Compound, Space group, Case, Method, Remark, Result
monoclinic Ca₃NiZn₃, #12, -, r²SCAN, -, spectral width of the indefinite-permittivity range 0.00 eV; mean interband ε″ (800–2500 nm) 34
tetragonal Nd₄Si₂O₇Se₃, #141, absolute temperature 300 K, r²SCAN, -, phononic part of the thermal conductivity 1.3 W/m·K; κ_lat without phonon-isotope scattering 1.4 W/m·K; lattice thermal conductivity at a grain size of 100 nm 1.1 W/m·K; lattice component of thermal diffusivity 0.69 mm²/s; constant-volume heat capacity 1.95 MJ/(m³ K); heat-capacity-weighted anharmonic linewidth-to-frequency ratio in percent 2.4
triclinic C₁₀H₁₇AuCuN₆O, #2, -, r²SCAN+rVV10, -, V/N 10.2 Å³ per atom
Si2Ge3C, Imm2, "+1% biaxial strain in the (001) plane, other dimensions held", MACE-MPA-0 (machine-learned potential), -, frequency of the lowest Γ-point optical mode (negative values denote imaginary frequencies) 100.0 cm-1
orthorhombic TaNb₆Pt, #38, -, r²SCAN, -, elastic stiffness C44 51.6 GPa; elastic stiffness C55 61.5 GPa; elastic stiffness C66 87.5 GPa
tetragonal SrCd₂Si₂, #139, -, GGA-PBEsol, -, "bulk resistivity × MFP, c direction 29.11 10⁻¹⁶ Ω m²"
tetragonal HfTiZnGa, #119, -, GGA-PBEsol, -, frequency of the lowest Γ-point optical mode (negative values denote imaginary frequencies) 155.5 cm-1
NaGdP4O12, P21/c, -, r²SCAN shifted to the HSE06 gap, -, static refractive index n(0) 1.57; optical dielectric constant 2.46; RI at 589 nm 1.58; Δn (long-wavelength limit) 0.029; birefringence value (Δn) at λ = 589 nm 0.030; Abbe's number 95
orthorhombic Cs₅Nb₂S₄Cl₉, #71, "hydrogen in an interstitial position (Hᵢ), in the growth regime where the defect forms most readily", r²SCAN+rVV10 with HSE06 band edges, -, ΔEf(q = +1) with the Fermi energy at the VBM 1.03 eV; ΔEf(q = 0) with the Fermi energy at the VBM 1.54 eV; ΔEf(q = -1) with the Fermi energy at the VBM 3.06 eV
orthorhombic Pb₄Sn₂Ta₂O₁₃, #44, -, r²SCAN, -, distance to the convex hull 0.0 meV/atom; energy of cohesion 5.48 eV per atom; density 9.04 g/cm3; formation energy E_f calculated with spin–orbit coupling (SOC) -2.058 eV per atom
rosiaite-type MnSb₂O₆, -, "bismuth on the antimony site (BiSb), 25% Bi substitution", GAM, -, net spin magnetization integrated over the cell 10 μ_B; largest single-site spin moment (m_max) 4.610 μ_B
tetragonal MgF₂(100) grown on tetragonal Mo₂N(001), -, -, r²SCAN+rVV10, this method missed its lab check, film's out-of-plane static permittivity 5.36